{"formula": "Ba₃AlO₄", "sg": "Pnma, No. 62", "xc": "r2SCAN", "Pugh's ductility index (B/G)": 1.94, "longitudinal wave velocity [km/s]": 4.47, "shear sound velocity [km/s]": 2.47, "mean acoustic wave velocity [km/s]": 2.76, "Debye temperature θ_D [K]": 304, "minimum lattice contribution to the thermal conductivity [W/m-K]": 0.72}
{"formula": "PaMnFeP₂", "sg": "I4̄m2, No. 119", "xc": "r2SCAN", "mean Bader atomic volume of protactinium [Å3]": 18.8, "mean Bader atomic volume of manganese [Å3]": 10.4, "mean Bader atomic volume of iron [Å3]": 10.7, "mean Bader atomic volume of phosphorus [Å3]": 15.0}
{"formula": "MgAl₂Se₂S₂", "sg": "P2, No. 3", "xc": "r2SCAN+D3(BJ)-ATM", "static dielectric constant ε_0": 7.2}
{"formula": "Ba3SrNi4O8", "sg": "Imm2", "case": "-0.5% uniaxial strain along [001]", "xc": "r2SCAN", "remark": "doubtful", "hole effective mass m_h* harmonically averaged over directions [m_0]": 1.338}
{"formula": "amorphous SiO₂ covered by Ta₃Pb", "xc": "r2SCAN with HSE06 band edges", "remark": "a learned potential made the glass; doubtful", "E_F − E_v at the interface [eV]": 4.876}
{"formula": "GaS", "sg": "Pnnm, No. 58", "xc": "r2SCAN", "4s orbital population per Ga atom (occupied states)": 1.0, "mean energy of the filled gallium 4s states measured from the valence band edge [eV]": -6.85, "4p orbital population per Ga atom (occupied states)": 1.7, "3p orbital population per S atom (occupied states)": 4.6, "mean energy of the filled sulfur 3p states measured from the valence band edge [eV]": -3.10}
{"formula": "delafossite AgAlO2", "sg": "R-3m", "case": "at 6 GPa", "xc": "PBEsol", "remark": "doubtful: the k-mesh, or the interpolation on it, may be too coarse", "directionally averaged linear coefficient of thermal expansion (CTE) at 300 K [ppm/°C]": 5.809, "linear expansion coefficient α_∥c at 300 K [ppm/°C]": 2.040, "mode-averaged Grüneisen parameter at T = 300 K": 1.201}
{"formula": "CoGe2", "sg": "I4/mcm", "case": "(101) surface, 5.6 Å film", "xc": "BLYP", "electron work function [eV]": 4.08}
{"formula": "tau4-FeAl₃Si₂", "sg": "Pbcn, No. 60", "xc": "r2SCAN", "relative increase in electrical resistivity with temperature at 300 K [% per K]": 0.40, "resistivity ρ at T = 77 K [uOhm cm]": 7.2, "lowest 8 nm nanowire resistivity among the three axes at 300 K [uOhm cm]": 53, "300 K current-weighted mean free path of conduction electrons [nm]": 4.0, "Drude momentum relaxation time at 300 K [fs]": 8.8, "Wiedemann–Franz electronic thermal conductivity at 300 K [W/m-K]": 9.9}
{"formula": "NaNd3GeS7", "sg": "P63", "xc": "HSE06", "remark": "4f levels left out", "computed smallest direct band-gap energy E_g,dir [eV]": 3.11}
{"formula": "NaCrSnS4", "sg": "Pm", "xc": "r2SCAN shifted to the HSE06 gap", "long-wavelength limit of the optical refractive index n_∞": 2.49, "ε_∞": 6.19, "refractive index at 589 nm": 2.71, "optical birefringence (λ → ∞)": 0.306, "optical birefringence at 589 nm": 0.436, "E_onset (direct absorption, α = 1/μm) [eV]": 2.73}
{"formula": "Hf₄CoGe", "sg": "P4/mcc, No. 124", "xc": "r2SCAN", "mean Bader atomic volume of hafnium [Å3]": 17.8, "mean Bader atomic volume of cobalt [Å3]": 18.8, "mean Bader atomic volume of germanium [Å3]": 21.9}